DFT (r2SCAN) run on NiCuAl3 (space group P3m1) finished: bulk modulus = 132 GPa
DFT (r2SCAN) run on magnesium nickel silicide MgNi₃Si₂ (space group Imm2, No. 44) finished: bulk modulus = 154 GPa